- La2MnNi3As4 (P-4m2): r2SCAN total spin moment 0.00 μB/formula unit
- L12 Ni3Fe (Pm-3m): PW91 total spin moment 4.68 μB/formula unit
- rhombohedral nickel beryllium phosphide Ni3Be3P (R3m): r2SCAN total spin moment 0.00 μB/formula unit
- cubic holmium sulfide HoS (Fm-3m): PBE (remark: other calculations of this phase find no net moment) total spin moment 3.42 μB/formula unit